DFT results

r2SCAN predicts that TaNbP2 (Imm2) has an energy above hull of 0.0 meV/atom, a cohesive energy of 6.36 eV/atom, a states at Fermi level of 0.04 per eV per atom, an unenhanced Sommerfeld coefficient of 0.44 mJ/(mol K²), a density of 8.80 g/cm³ and a formation energy with spin-orbit coupling of -1.068 eV/atom.
r2SCAN+rVV10 predicts that La$_{4}$SnBiSe$_{2}$ (P2/m) has an energy above hull of 24 meV/atom, a cohesive energy of 5.23 eV/atom, a states at Fermi level of 0.32 per eV per atom, an unenhanced Sommerfeld coefficient of 6.00 mJ/(mol K²), a density of 6.73 g/cm³ and a formation energy with spin-orbit coupling of -1.685 eV/atom.
r2SCAN predicts that FeNiRh2Pt (P21/m) has an energy above hull of 66 meV/atom, a cohesive energy of 5.30 eV/atom, a states at Fermi level of 0.70 per eV per atom, an unenhanced Sommerfeld coefficient of 8.25 mJ/(mol K²), a density of 12.86 g/cm³ and a formation energy with spin-orbit coupling of -0.115 eV/atom.
r2SCAN predicts that SrPt$_{8}$P$_{2}$ (C2/m) has an energy above hull of 0.0 meV/atom, a cohesive energy of 5.53 eV/atom, a states at Fermi level of 0.43 per eV per atom, an unenhanced Sommerfeld coefficient of 11.1 mJ/(mol K²), a density of 15.72 g/cm³ and a formation energy with spin-orbit coupling of -0.579 eV/atom.
r2SCAN gives La$_{2}$Mg$_{2}$Rh$_{4}$B (I4/mmm) an energy above hull of 94 meV/atom, a cohesive energy of 4.93 eV/atom, a states at Fermi level of 0.50 per eV per atom, an unenhanced Sommerfeld coefficient of 10.53 mJ/(mol K²) and a density of 7.68 g/cm³.
r2SCAN predicts that Ti$_{4}$RhIr (P4/mmm) has an energy above hull of 0.0 meV/atom, a cohesive energy of 5.94 eV/atom, a states at Fermi level of 0.38 per eV per atom, an unenhanced Sommerfeld coefficient of 5.34 mJ/(mol K²), a density of 8.85 g/cm³ and a formation energy with spin-orbit coupling of -0.721 eV/atom.
r2SCAN gives BaAu$_{11}$Zn (C2/m) an energy above hull of 14 meV/atom, a cohesive energy of 3.43 eV/atom, a states at Fermi level of 0.29 per eV per atom, an unenhanced Sommerfeld coefficient of 8.8 mJ/(mol K²), a density of 15.56 g/cm³ and a formation energy with spin-orbit coupling of -0.257 eV/atom.
r2SCAN predicts that Mn$_{2}$Pd$_{5}$As (Pbam) has an energy above hull of 20 meV/atom, a cohesive energy of 4.18 eV/atom, a states at Fermi level of 0.40 per eV per atom, an unenhanced Sommerfeld coefficient of 7.60 mJ/(mol K²) and a density of 9.90 g/cm³.
r2SCAN gives Mg$_{3}$Ag$_{2}$Ga (P4/mmm) an energy above hull of 16 meV/atom, a cohesive energy of 2.47 eV/atom, a states at Fermi level of 0.27 per eV per atom, an unenhanced Sommerfeld coefficient of 3.78 mJ/(mol K²) and a density of 5.45 g/cm³.
r2SCAN predicts that V11Ge8 (Pnma) has an energy above hull of 0.0 meV/atom, a cohesive energy of 4.73 eV/atom, a states at Fermi level of 0.54 per eV per atom, an unenhanced Sommerfeld coefficient of 24.1 mJ/(mol K²) and a density of 7.06 g/cm³. When V11Ge8 (Pnma) is measured, the density is 6.89 g/cm³ (orthorhombic).
r2SCAN predicts that Mo$_{3}$Cr$_{3}$C (Fd-3m) has an energy above hull of 148 meV/atom, a cohesive energy of 4.90 eV/atom, a states at Fermi level of 0.81 per eV per atom, an unenhanced Sommerfeld coefficient of 13.37 mJ/(mol K²) and a density of 8.57 g/cm³.
r2SCAN gives Sc$_{2}$ZrRu (Imm2) an energy above hull of 19 meV/atom, a cohesive energy of 5.38 eV/atom, a states at Fermi level of 0.75 per eV per atom, an unenhanced Sommerfeld coefficient of 7.08 mJ/(mol K²) and a density of 5.76 g/cm³.
r2SCAN predicts that V$_{2}$PdPt$_{9}$ (P4/mmm) has an energy above hull of 0.0 meV/atom, a cohesive energy of 5.78 eV/atom, a states at Fermi level of 0.94 per eV per atom, an unenhanced Sommerfeld coefficient of 26.5 mJ/(mol K²), a density of 18.27 g/cm³ and a formation energy with spin-orbit coupling of -0.382 eV/atom.
r2SCAN gives Mn$_{2}$AlB$_{2}$ (manganese aluminium boride) (P4/mbm) an energy above hull of 39 meV/atom, a cohesive energy of 4.85 eV/atom, a states at Fermi level of 0.15 per eV per atom, an unenhanced Sommerfeld coefficient of 1.80 mJ/(mol K²) and a density of 6.00 g/cm³.
r2SCAN predicts that L10 PtHg has an energy above hull of 84 meV/atom, a cohesive energy of 3.08 eV/atom, a states at Fermi level of 0.24 per eV per atom, an unenhanced Sommerfeld coefficient of 1.14 mJ/(mol K²), a density of 18.67 g/cm³ and a formation energy with spin-orbit coupling of -0.014 eV/atom.
r2SCAN predicts that Nb$_{4}$V$_{2}$Zn$_{3}$C$_{3}$ (C2/c) has an energy above hull of 74 meV/atom, a cohesive energy of 5.63 eV/atom, a states at Fermi level of 0.37 per eV per atom, an unenhanced Sommerfeld coefficient of 10.6 mJ/(mol K²) and a density of 7.23 g/cm³.
r2SCAN gives Co$_{3}$Ge (Cmcm) an energy above hull of 60 meV/atom, a cohesive energy of 4.51 eV/atom, a states at Fermi level of 0.55 per eV per atom, an unenhanced Sommerfeld coefficient of 5.24 mJ/(mol K²) and a density of 9.17 g/cm³.
r2SCAN predicts that La$_{2}$Rh$_{5}$Cu$_{5}$ (Pmmm) has an energy above hull of 9 meV/atom, a cohesive energy of 4.91 eV/atom, a states at Fermi level of 0.62 per eV per atom, an unenhanced Sommerfeld coefficient of 17.4 mJ/(mol K²) and a density of 9.45 g/cm³.
r2SCAN gives Y$_{2}$MgS$_{3}$ (P-3m1) an energy above hull of 40 meV/atom, a cohesive energy of 5.17 eV/atom, a states at Fermi level of 0.29 per eV per atom, an unenhanced Sommerfeld coefficient of 4.08 mJ/(mol K²) and a density of 4.10 g/cm³.
r2SCAN predicts that YIrPdSi$_{2}$ (I-4m2) has an energy above hull of 59 meV/atom, a cohesive energy of 5.95 eV/atom, a states at Fermi level of 0.47 per eV per atom, an unenhanced Sommerfeld coefficient of 5.55 mJ/(mol K²), a density of 8.87 g/cm³ and a formation energy with spin-orbit coupling of -1.010 eV/atom.
r2SCAN gives Nb$_{2}$W$_{6}$Mo$_{3}$ (C2/m) an energy above hull of 35 meV/atom, a cohesive energy of 7.09 eV/atom, a states at Fermi level of 0.45 per eV per atom, an unenhanced Sommerfeld coefficient of 11.6 mJ/(mol K²), a density of 14.74 g/cm³ and a formation energy with spin-orbit coupling of -0.029 eV/atom.
r2SCAN gives TiPd$_{2}$Cu (Pmmn) an energy above hull of 15 meV/atom, a cohesive energy of 4.71 eV/atom, a states at Fermi level of 0.49 per eV per atom, an unenhanced Sommerfeld coefficient of 4.60 mJ/(mol K²) and a density of 9.54 g/cm³.
r2SCAN gives ZrPtAu (Cmcm) an energy above hull of 0.0 meV/atom, a cohesive energy of 5.91 eV/atom, a states at Fermi level of 0.33 per eV per atom, an unenhanced Sommerfeld coefficient of 2.31 mJ/(mol K²), a density of 14.82 g/cm³ and a formation energy with spin-orbit coupling of -0.970 eV/atom.
r2SCAN predicts that HfPdCuIn (F-43m) has an energy above hull of 0.0 meV/atom, a cohesive energy of 4.67 eV/atom, a states at Fermi level of 0.36 per eV per atom, an unenhanced Sommerfeld coefficient of 3.40 mJ/(mol K²), a density of 11.43 g/cm³ and a formation energy with spin-orbit coupling of -0.481 eV/atom.
r2SCAN gives La3Ni4Cu2 (C2/m) an energy above hull of 8 meV/atom, a cohesive energy of 4.48 eV/atom, a states at Fermi level of 0.75 per eV per atom, an unenhanced Sommerfeld coefficient of 15.84 mJ/(mol K²) and a density of 7.71 g/cm³.
r2SCAN predicts that Li$_{4}$RhIrGa$_{2}$ (P-4m2) has an energy above hull of 0.0 meV/atom, a cohesive energy of 3.54 eV/atom, a states at Fermi level of 0.29 per eV per atom, an unenhanced Sommerfeld coefficient of 5.44 mJ/(mol K²), a density of 7.33 g/cm³ and a formation energy with spin-orbit coupling of -0.463 eV/atom.
r2SCAN predicts that Nb3WMo4 (P4/mmm) has an energy above hull of 1 meV/atom, a cohesive energy of 6.34 eV/atom, a states at Fermi level of 0.52 per eV per atom, an unenhanced Sommerfeld coefficient of 9.84 mJ/(mol K²), a density of 10.7 g/cm³ and a formation energy with spin-orbit coupling of -0.118 eV/atom.
r2SCAN gives Ba2Ta5O9 (P4/mmm) an energy above hull of 15 meV/atom, a cohesive energy of 7.17 eV/atom, a states at Fermi level of 0.13 per eV per atom, an unenhanced Sommerfeld coefficient of 4.8 mJ/(mol K²), a density of 10.35 g/cm³ and a formation energy with spin-orbit coupling of -2.828 eV/atom.
r2SCAN+rVV10 predicts that CsRb$_{2}$HfBr$_{8}$ (P2/m) has an energy above hull of 44 meV/atom, a cohesive energy of 3.47 eV/atom, a states at Fermi level of 0.05 per eV per atom, an unenhanced Sommerfeld coefficient of 1.3 mJ/(mol K²), a density of 4.54 g/cm³ and a formation energy with spin-orbit coupling of -1.716 eV/atom.
r2SCAN gives La2AuO4 (I4/mmm) an energy above hull of 93 meV/atom, a cohesive energy of 5.92 eV/atom, a states at Fermi level of 0.06 per eV per atom, an unenhanced Sommerfeld coefficient of 0.98 mJ/(mol K²), a density of 8.28 g/cm³ and a formation energy with spin-orbit coupling of -2.689 eV/atom.
r2SCAN+rVV10 gives NaHgSb (P6$_{3}$mc) an energy above hull of 0.0 meV/atom, a cohesive energy of 1.90 eV/atom, a states at Fermi level of 0.04 per eV per atom, an unenhanced Sommerfeld coefficient of 0.27 mJ/(mol K²), a density of 7.47 g/cm³ and a formation energy with spin-orbit coupling of -0.369 eV/atom.
r2SCAN gives AcAm$_{3}$N$_{4}$ (Cmmm) an energy above hull of 59 meV/atom, a cohesive energy of 4.93 eV/atom, a states at Fermi level of 0.52 per eV per atom, an unenhanced Sommerfeld coefficient of 9.92 mJ/(mol K²), a density of 12.48 g/cm³ and a formation energy with spin-orbit coupling of -1.316 eV/atom.